Li2(BF4)F (space group No. 141), n-type conduction by HSE06 with spin–orbit coupling -> Seebeck coefficient at 600 K (doping 1e+18 per cm³) -539 μV/K, Seebeck coefficient at 600 K (doping 1e+19 per cm³) -342 μV/K, Seebeck coefficient at 600 K (doping 1e+20 per cm³) -159 μV/K, Seebeck coefficient at 600 K (doping 1e+21 per cm³) -44 μV/K
fluorite-type PtSn2, Fe_Sn, on 1 of 16 sublattice sites by TASK -> density of states within about 0.4 eV of the Fermi level 0.299 states/eV per atom, spin polarisation near the Fermi level -11.14 %, net spin moment of the cell 4.058 μB, largest spin moment on one atom 3.624 μB
Sc2ZrC2 (space group No. 166) by r2SCAN -> plasma frequency 3.37 eV, rms Fermi velocity 4.20 ×10⁵ m/s, resistivity times mean free path 18.5 ×10⁻¹⁶ Ω m², lowest plasma frequency 1.25 eV, highest plasma frequency 4.03 eV, resistivity times mean free path along best axis 12.9 ×10⁻¹⁶ Ω m²
Li3UO4 (space group No. 139) by r2SCAN+U -> formation energy -2.82 eV per atom
PaReAl2 (space group No. 11) by r2SCAN -> colour CIELAB (L*) 79, colour CIELAB (a*) -2, colour CIELAB (b*) 3, colour CIELAB (C*) 3
Sc2Zn3Al (space group No. 8) by r2SCAN -> electron-phonon coupling constant λ 0.497, electrons' mean free path at 300 K 4.629 nm
CdPoI (space group No. 12) by r2SCAN+rVV10 -> volume 38.5 Å³ per atom
wurtzite zinc(II) oxide (space group No. 186), (Li_i + Ag_Zn) complex by PBE0 -> transition level above valence band (+1/0) 0.96 eV
RuAl2 (space group I4/mmm) by TASK (remark: doubtful: the gap is so narrow that the bands may be crossed or inverted) -> theoretical smallest direct gap 0.703 eV
Se (10-10) (P3121) on BaCu2Se2 (101) (Pnma) by r2SCAN+rVV10 -> work of separation 0.507 J/m², shortest distance across 2.54 Å, interface dipole -0.378 eV
Sr2YTe3 (space group C2/m) by r2SCAN+rVV10 -> plasma frequency 3.14 eV, rms Fermi velocity 5.86 ×10⁵ m/s, resistivity times mean free path 29.9 ×10⁻¹⁶ Ω m², lowest plasma frequency 2.94 eV, highest plasma frequency 3.26 eV, resistivity times mean free path along best axis 27.8 ×10⁻¹⁶ Ω m²
Eu2FeH6 (space group No. 225) by r2SCAN (remark: without LO-TO splitting) -> highest zone-center phonon frequency 1613 cm⁻¹